Calculated properties

Calculations on LaTaN3 [#14] with r²SCAN yield a hydrogenic acceptor binding energy of 6.0 meV, an acceptor Bohr radius of 24.0 Å and an ε_static (point-charge screening) of 50.6.

With r²SCAN, we obtain for Y6In3O2 [#139] an EPC constant λ of 0.21, a share of the total EPC constant due to the three lowest-frequency phonon branches of 30 %, a superconducting T_c of 0.00 K, a superconducting critical temperature T_c (anisotropic calculation) of 0.00 K, an electronic heat capacity coefficient renormalised by electron-phonon coupling of 13 mJ/(K² mol of formula units) and a density of states at the Fermi level for both spins of 0.41 per eV per atom.

With HSE06+SOC, we obtain for SrLaAgTe2S [#63] an intrinsic charge-carrier density (n_i, 900 K) of 1.2e+16 cm⁻³.

Calculations on MgCoMn3O8 [#12] with r2SCAN+U yield an unsigned quadrupole coupling constant (QCC) of Co of 142 MHz and a highest-frequency Co NQR line of 30.5 MHz.

With GGA-PBEsol, we obtain for Ba3SiCl2 [#71] (remark: without LO-TO splitting) a highest phonon wavenumber at q = 0 (without LO–TO splitting) of 209 cm-1.

Calculations on CoSn2 [I4/mcm] with OFR2 yield a net magnetization of 0.00 μB per atom.

With r²SCAN, we obtain for Ti3Nb2C3N2 [#164] a bulk modulus B_0 of 290 GPa.

Calculations on C34H18O20Sr5 [#2] with r2SCAN+rVV10 yield a mean Bader charge on strontium atoms of 1.70 e, a mean Bader charge on hydrogen atoms of 0.06 e, a mean Bader charge on carbon atoms of 0.49 e and a mean Bader charge on oxygen atoms of -1.31 e.

Calculations on MgVSi2O6 [C2/c] with r²SCAN yield a crystal density of 3.67 g cm⁻³, an E_compound − E_competing phases of 25 meV per atom and an E_coh per atom of 6.16 eV per atom.

Calculations on MnInO3 (indium manganite) [#2] with r2SCAN+U yield a formation energy of -1.92 eV per atom.

With r²SCAN, we obtain for CaGa2 [#74] a L* of 80, a redness (a*) of -1, a CIE 1976 b* coordinate of -5 and a C* value in CIELAB color space of 5.

With r²SCAN, we obtain for PaCu5 [F-43m] a formation energy of -0.06 eV per atom.

Calculations on ScIn2Te4 [Imma] with GGA-PBEsol yield a formation energy of -0.55 eV per atom.

Calculations on SiSF8 [#35] with HSE06+D3 yield a calculated E_gap of 7.02 eV.

Measurements on K (Im-3m) find a C11 of 3.7 GPa (300 K), a C12 of 3.14 GPa (bcc, single crystal, 298 K) and a C44 of 1.88 GPa (single crystal, 298 K, adiabatic). Calculations on K [Im-3m] with BLYP (remark: from a calculation that gave no moduli) yield an elastic modulus C11 of 3.4 GPa, an elastic modulus C12 of 3.1 GPa, an elastic modulus C13 of 3.1 GPa, an elastic modulus C33 of 3.4 GPa, an elastic modulus C44 of 2.3 GPa and an elastic modulus C66 of 2.3 GPa.

Calculations on BaHf4Te8 [R-3m] with r2SCAN+rVV10 yield a formation energy of -1.09 eV per atom.